DFT results

## α-copper gallium oxide
PET-OMat-S (machine-learned potential) results
unit cell volume (hexagonal axes, Z = 3): 136.6 Å³